Q: What does r2SCAN and r2SCAN+rVV10 give for AgMg<sub>2</sub>GaSe<sub>4</sub> (I-42m)?
A: The wavenumber of the highest-lying longitudinal polar phonon is 324 cm⁻¹.

Task: estimate the GGA-PBEsol result for Sb4STe5 (Cm) (remark: doubtful: it includes the strain energy of another functional's geometry).
Answer: heat of formation -0.12 eV per atom

Task: estimate the r²SCAN result for La<sub>4</sub>RhPt (P2<sub>1</sub>/m).
Answer: small-sphere absorption in water over the 400–700 nm range 22 μm²/μm³ and small-sphere absorption in water over the 700–1350 nm range 5.2 μm²/μm³

Task: estimate the r²SCAN result for BaYb<sub>2</sub>NiO<sub>5</sub> (Immm) (-0.75% [001] uniaxial strain) (remark: 4f moments left out).
Answer: magnetic moment per atom 0.22 μB/atom